## Rb2Sn2O3 (R-3m)
r2SCAN results
1D u_rms(Rb) at 298 K: 0.134 Å
1D u_rms(Sn) at 298 K: 0.103 Å
1D u_rms(O) at 298 K: 0.153 Å

## La2Ni2In (P4/mbm)
r2SCAN results
1D u_rms(La) at 298 K: 0.104 Å
1D u_rms(Ni) at 298 K: 0.147 Å
1D u_rms(In) at 298 K: 0.118 Å

## ScCr6Ge6 (Amm2)
r2SCAN results
1D u_rms(Sc) at 298 K: 0.086 Å
1D u_rms(Cr) at 298 K: 0.069 Å
1D u_rms(Ge) at 298 K: 0.077 Å

## U3O8 (Cmcm)
r²SCAN+U results
1D u_rms(U) at 298 K: 0.060 Å
1D u_rms(O) at 298 K: 0.110 Å

## cinnabar-type HgTe
r²SCAN+rVV10 results
1D u_rms(Hg) at 298 K: 0.185 Å
1D u_rms(Te) at 298 K: 0.126 Å

## BaFe2P2 (I4/mmm)
r2SCAN results
1D u_rms(Ba) at 298 K: 0.096 Å
1D u_rms(Fe) at 298 K: 0.079 Å
1D u_rms(P) at 298 K: 0.083 Å

## WTeSe (P-6m2)
r²SCAN+rVV10 results
1D u_rms(W) at 298 K: 0.070 Å
1D u_rms(Te) at 298 K: 0.075 Å
1D u_rms(Se) at 298 K: 0.076 Å

## CsTlO2 (R-3m)
r2SCAN results
1D u_rms(Cs) at 298 K: 0.110 Å
1D u_rms(Tl) at 298 K: 0.086 Å
1D u_rms(O) at 298 K: 0.103 Å

## SrLa2ZrO6 (R3)
r2SCAN results
1D u_rms(Sr) at 298 K: 0.083 Å
1D u_rms(La) at 298 K: 0.080 Å
1D u_rms(Zr) at 298 K: 0.069 Å
1D u_rms(O) at 298 K: 0.095 Å

## YMgAg (P-62m)
r2SCAN results
1D u_rms(Y) at 298 K: 0.107 Å
1D u_rms(Mg) at 298 K: 0.110 Å
1D u_rms(Ag) at 298 K: 0.110 Å